With r2SCAN+rVV10, we obtain for trigonal La₂GeBrCl (space group P3m1, No. 156) a hole effective mass mh* in the (001) plane of 1.4 m₀ and a hole eff. mass (c direction) of 21 m₀.